Calculated properties

SrTiO$_{3}$ (100)/Ba$_{2}$TiO$_{4}$ (001), coincidence cell 2; r²SCAN+rVV10 with HSE06 band edges; valence offset (film less substrate) -0.159 eV; conduction offset (film less substrate) -2.59 eV
I-42d CuBSe2(103) on I-42d CuAlS2(103); r²SCAN+rVV10 with HSE06 band edges; valence offset (film less substrate) 0.900 eV; conduction offset (film less substrate) 0.109 eV
AlAs (110)/ZnF$_{2}$ (100); r²SCAN+rVV10 with HSE06 band edges; valence offset (film less substrate) 4.86 eV; conduction offset (film less substrate) 0.689 eV
Mg$_{3}$NF$_{3}$ (100)/Ge (100); r²SCAN+rVV10 with HSE06 band edges; valence offset (film less substrate) -3.52 eV; conduction offset (film less substrate) 1.29 eV
GeAsSe (001)/SrCO$_{3}$ (101); r²SCAN+rVV10 with HSE06 band edges; valence offset (film less substrate) 0.915 eV; conduction offset (film less substrate) -3.21 eV
P-3m1 Pr2O3(0001) on P63/mmc MoTe2(0001); r²SCAN+rVV10 with HSE06 band edges (remark: 4f levels left out); valence offset (film less substrate) -1.16 eV; conduction offset (film less substrate) 2.83 eV
CaO (100)/SrTiO$_{3}$ (100); r²SCAN+rVV10 with HSE06 band edges; valence offset (film less substrate) -0.730 eV; conduction offset (film less substrate) 1.25 eV
Pnma La2TiO5(001) on Fm-3m LaN(100); r²SCAN+rVV10 with HSE06 band edges; valence offset (film less substrate) -2.85 eV; conduction offset (film less substrate) 1.60 eV
P63/mmc WSe2(0001) on R-3 La4Ti3O12(0001); r²SCAN+rVV10 with HSE06 band edges; valence offset (film less substrate) 1.38 eV; conduction offset (film less substrate) -1.70 eV
I-42d ZnGeAs2(110) on F-43m CuBr(110); r²SCAN+rVV10 (remark: not checked against measurements); valence offset (film less substrate) -0.15 eV; conduction offset (film less substrate) -0.42 eV
Sr$_{2}$NI (0001)/In$_{2}$Ge$_{2}$O$_{7}$ (110); r²SCAN+rVV10 with HSE06 band edges; valence offset (film less substrate) 1.77 eV; conduction offset (film less substrate) 0.695 eV
CdSiAs$_{2}$ (110)/InGaP$_{2}$ (100) [zincblende (110)]; r²SCAN+rVV10 with HSE06 band edges (remark: not checked against measurements); valence offset (film less substrate) 0.20 eV; conduction offset (film less substrate) -0.13 eV
YCuO$_{2}$ (11$\bar{2}$2)/BaZrO$_{3}$ (100); r²SCAN+rVV10 with HSE06 band edges; valence offset (film less substrate) 0.58 eV; conduction offset (film less substrate) -0.17 eV
Rb$_{2}$HgO$_{2}$ (101)/GdVO$_{4}$ (100); r²SCAN+rVV10 with HSE06 band edges (remark: 4f levels left out); valence offset (film less substrate) 1.43 eV; conduction offset (film less substrate) 0.359 eV
cubic CdSe (100)/AlInAs$_{2}$ (001) [zincblende (100)], coincidence cell 4; HSE06 (remark: not checked against measurements); valence offset (film less substrate) -0.54 eV; conduction offset (film less substrate) -0.57 eV
Fm-3m CaF2(111) on F-43m GaAs(111)B, fit 2; r²SCAN+rVV10 with HSE06 band edges; valence offset (film less substrate) -5.11 eV; conduction offset (film less substrate) 3.07 eV
R-3m RbDyO2(10-14) on I-42d CuInSe2(101); r²SCAN+rVV10 with HSE06 band edges (remark: 4f levels left out); valence offset (film less substrate) -1.30 eV; conduction offset (film less substrate) 3.00 eV
Rb$_{2}$S (110)/Te$_{3}$SeO$_{8}$ (001); r²SCAN+rVV10 with HSE06 band edges; valence offset (film less substrate) 1.46 eV; conduction offset (film less substrate) 0.50 eV
AgInTe$_{2}$ (001)/TaON (11$\bar{1}$); r²SCAN+rVV10 with HSE06 band edges; valence offset (film less substrate) 2.00 eV; conduction offset (film less substrate) -0.285 eV
WSe$_{2}$ (0001)/hexagonal CuI (0001)A; r²SCAN+rVV10 with HSE06 band edges; valence offset (film less substrate) -0.19 eV; conduction offset (film less substrate) -1.37 eV
BaSnO$_{3}$ (100)/MgO (100); r²SCAN+rVV10 with HSE06 band edges; valence offset (film less substrate) -0.153 eV; conduction offset (film less substrate) -4.26 eV
F-43m InSb(110) on F-43m YNiBi(110); r²SCAN+rVV10 with HSE06 band edges; valence offset (film less substrate) -0.538 eV; conduction offset (film less substrate) -0.668 eV
CaSnF$_{6}$ (01$\bar{1}$2)/CaZn$_{2}$P$_{2}$ (10$\bar{1}$1); r²SCAN+rVV10 with HSE06 band edges; valence offset (film less substrate) -7.03 eV; conduction offset (film less substrate) -0.56 eV
Fd-3m Ge(100) on I-42d ZnGeAs2(100), fit 2; r²SCAN+rVV10 with HSE06 band edges (remark: this method missed its lab check); valence offset (film less substrate) 0.25 eV; conduction offset (film less substrate) -0.10 eV
InSe (0001) [P$\bar{6}$m2]/Bi$_{2}$O$_{2}$S (021); r²SCAN+rVV10 with HSE06 band edges; valence offset (film less substrate) -0.28 eV
P4/nmm SrTiN2(001) on P-4m2 InGaP2(100) [zincblende (110)]; r²SCAN+rVV10 with HSE06 band edges; valence offset (film less substrate) -0.09 eV; conduction offset (film less substrate) 0.04 eV
AgScO$_{2}$ (0001)/6H SiC (0001)B; r²SCAN+rVV10 with HSE06 band edges; valence offset (film less substrate) -1.52 eV; conduction offset (film less substrate) -0.914 eV
Si$_{3}$Ge (210) [diamond structure (310)]/SrGeTeO$_{6}$ (11$\bar{2}$0); r²SCAN+rVV10 with HSE06 band edges; valence offset (film less substrate) 3.92 eV; conduction offset (film less substrate) -0.51 eV
Cc Cu2GeSe3(010) on F-43m BP(110); r²SCAN+rVV10 with HSE06 band edges; valence offset (film less substrate) 0.26 eV; conduction offset (film less substrate) -1.21 eV
GaAs (110)/MgSiAs$_{2}$ (110), coincidence cell 2; r²SCAN+rVV10 with dielectric-dependent hybrid r²SCAN band edges (remark: this method missed its lab check); valence offset (film less substrate) 0.61 eV; conduction offset (film less substrate) -0.01 eV
CaO (100)/SrSe (100); r²SCAN+rVV10 with HSE06 band edges; valence offset (film less substrate) -1.15 eV; conduction offset (film less substrate) 1.23 eV
In$_{2}$O$_{3}$ (110)/tetragonal HfO$_{2}$ (100); r²SCAN+rVV10 with HSE06 band edges; valence offset (film less substrate) -0.0145 eV; conduction offset (film less substrate) -3.72 eV